Calculated properties

Calculations on ZnCu2SiTe3S [Cm] (evaluated at temperature T = 300 K) with r²SCAN yield a cubic anharmonic force as a percentage of the harmonic force at classical thermal displacements of 21, a % of heat-carrying phonon scattering from 4ph processes of 12 and an off-diagonal contribution to lattice thermal conductivity in percent of 1.

With r²SCAN, we obtain for yttrium beryllium oxide (Y2BeO4) [Pnma] (evaluated at temperature T = 300 K) a cubic anharmonic force as a percentage of the harmonic force at classical thermal displacements of 14, a % of heat-carrying phonon scattering from 4ph processes of 16 and an off-diagonal contribution to lattice thermal conductivity in percent of 13.

Calculations on WSe2 (tungsten diselenide) [P6_3mc] (evaluated at temperature T = 600 K) with r2SCAN+rVV10 yield a cubic anharmonic force as a percentage of the harmonic force at classical thermal displacements of 17, a % of heat-carrying phonon scattering from 4ph processes of 4 and an off-diagonal contribution to lattice thermal conductivity in percent of 0.00.

With r2SCAN+rVV10, we obtain for CaLaAgTe2Se [Cmcm] (at 300 K) a cubic anharmonic force as a percentage of the harmonic force at classical thermal displacements of 22, a % of heat-carrying phonon scattering from 4ph processes of 15 and an off-diagonal contribution to lattice thermal conductivity in percent of 17.

Calculations on beta-BaV2P4O14 (evaluated at temperature T = 600 K) with r2SCAN+U yield a cubic anharmonic force as a percentage of the harmonic force at classical thermal displacements of 18, a % of heat-carrying phonon scattering from 4ph processes of 15 and an off-diagonal contribution to lattice thermal conductivity in percent of 27.

With r2SCAN+U, we obtain for nickel palladium oxide (Ni3PdO6) [R3] (evaluated at temperature T = 300 K) a cubic anharmonic force as a percentage of the harmonic force at classical thermal displacements of 13, a % of heat-carrying phonon scattering from 4ph processes of 3 and an off-diagonal contribution to lattice thermal conductivity in percent of 1.

Calculations on Al2SiSe [I-42d] (evaluated at temperature T = 600 K) with r²SCAN yield a cubic anharmonic force as a percentage of the harmonic force at classical thermal displacements of 25, a % of heat-carrying phonon scattering from 4ph processes of 15 and an off-diagonal contribution to lattice thermal conductivity in percent of 2.

With r²SCAN, we obtain for barium zinc oxide (BaZn2O3) [Immm] (evaluated at temperature T = 300 K) a cubic anharmonic force as a percentage of the harmonic force at classical thermal displacements of 21, a % of heat-carrying phonon scattering from 4ph processes of 8 and an off-diagonal contribution to lattice thermal conductivity in percent of 10.

Calculations on rhodium(III) oxide(II) (evaluated at temperature T = 600 K) with r²SCAN yield a cubic anharmonic force as a percentage of the harmonic force at classical thermal displacements of 16, a % of heat-carrying phonon scattering from 4ph processes of 4 and an off-diagonal contribution to lattice thermal conductivity in percent of 2.

Calculations on Tb7CoI12 [R-3] (at 300 K) with r2SCAN+rVV10 yield a cubic anharmonic force as a percentage of the harmonic force at classical thermal displacements of 20, a % of heat-carrying phonon scattering from 4ph processes of 7 and an off-diagonal contribution to lattice thermal conductivity in percent of 11.

Calculations on barium bismuth oxide (Ba2Bi2O5) [P2_1/c] (evaluated at temperature T = 300 K) with r²SCAN yield a cubic anharmonic force as a percentage of the harmonic force at classical thermal displacements of 19, a % of heat-carrying phonon scattering from 4ph processes of 14 and an off-diagonal contribution to lattice thermal conductivity in percent of 32.

With r2SCAN+U, we obtain for CaCoP4O12 [C2/c] (at 300 K) a cubic anharmonic force as a percentage of the harmonic force at classical thermal displacements of 13.

With r²SCAN, we obtain for CoGa2S4 (cobalt thiogallate) [I-42m] (evaluated at temperature T = 300 K) a cubic anharmonic force as a percentage of the harmonic force at classical thermal displacements of 18, a % of heat-carrying phonon scattering from 4ph processes of 6 and an off-diagonal contribution to lattice thermal conductivity in percent of 1.

With r²SCAN, we obtain for ZnBaOSe [P3m1] (evaluated at temperature T = 300 K) a cubic anharmonic force as a percentage of the harmonic force at classical thermal displacements of 23, a % of heat-carrying phonon scattering from 4ph processes of 9 and an off-diagonal contribution to lattice thermal conductivity in percent of 4.

Calculations on GeSbTe3 [R-3] (evaluated at temperature T = 300 K) with r2SCAN+rVV10 yield a cubic anharmonic force as a percentage of the harmonic force at classical thermal displacements of 19, a % of heat-carrying phonon scattering from 4ph processes of 8 and an off-diagonal contribution to lattice thermal conductivity in percent of 6.

Calculations on Ca2FeTaO6 [P21/c] (at 600 K) with r2SCAN+U yield a cubic anharmonic force as a percentage of the harmonic force at classical thermal displacements of 21, a % of heat-carrying phonon scattering from 4ph processes of 12 and an off-diagonal contribution to lattice thermal conductivity in percent of 29.